Simulation summary

According to AFQMC on the volume (with the RPA's size correction and r2SCAN's curve), triclinic B1 Be4 N8 P1 Si2 [P1, No. 1] has an AFQMC equilibrium volume of 7.84 Å³/atom and a bulk modulus K calculated with AFQMC of 251 GPa.